DFT results

According to PBEsol, TiBi2AlO6 (R3) has a conventional cell volume (hexagonal axes) of 348.3 Å³ and a number of atoms in the cell of 30.
According to PET-MAD-S 1.6 (machine-learned potential), the hafnium tantalum silicide HfTaSi2 (Pmmm) has a conventional cell volume of 66.09 Å³ and a number of formula units Z of 1.
According to PET-OMat-S (machine-learned potential), the Ba-Rh-Cd compound BaRh2Cd (R-3m) has a conventional cell volume (hexagonal axes, 12 atoms) of 318.1 Å³ and a volume per atom of 26.51 Å³.
At the PET-OMAD-S (machine-learned potential) level, the nickel platinum silicide Ni3PtSi8 (Pm-3m) shows a conventional cell volume of 165.7 Å³ and a number of atoms in the cell of 12.
According to PET-OMAD-S (machine-learned potential), HfWSi2C4 (P3m1) has a conventional cell volume of 97.55 Å³, a number of formula units Z of 1 and a volume per atom of 12.19 Å³.
At the Stillinger-Weber (force field) level, ordered CdS0.5Se0.25Te0.25 (Cm) shows a conventional cell volume (16 atoms) of 442.6 Å³.
At the PET-OMat-S (machine-learned potential) level, ordered MgS0.5Se0.25Te0.25 (C2/m) shows a conventional cell volume (16 atoms) of 332.6 Å³ and a volume per atom of 20.79 Å³.
At the PET-MAD-S 1.6+D3(BJ) (machine-learned potential) level, the magnesium zinc bromide MgZnBr4 (P2/m) shows a conventional cell volume of 153.4 Å³ and a number of formula units Z of 1.
At the LDA level, GaAlAsSb (R3m) shows a conventional cell volume (hexagonal axes) of 300.1 Å³ and a number of formula units Z of 3.
According to r2SCAN+rVV10, Ag3PtI2Br6 (C2/m) has a conventional cell volume of 665.0 Å³, a number of formula units Z of 2 and a volume per atom of 27.71 Å³.
According to MS0, SrScAgS3 (Cmcm) has a conventional cell volume (Z = 4) of 519.4 Å³.
At the r2SCAN+U level, the uranium vanadium oxide UV2O6 (P-31m) shows a conventional cell volume of 102.9 Å³, a number of formula units Z of 1 and a volume per atom of 11.43 Å³.
According to r2SCAN+rVV10, K3Au3Bi2 (Pmmn) has a conventional cell volume (16 atoms) of 531.8 Å³.
At the PBE level, ordered Ga0.5Al0.5N (P3m1) shows a conventional cell volume of 134.4 Å³, a number of atoms in the cell of 12 and a volume per atom of 11.20 Å³.
According to r2SCAN+rVV10, the lanthanum gold selenide La6AuSe5 (C2/m) has a conventional cell volume of 683.8 Å³ and a number of atoms in the cell of 24.
According to r²SCAN, the barium rhodium arsenide BaRh2As (R-3m) has a conventional cell volume (hexagonal axes, Z = 3) of 266.9 Å³.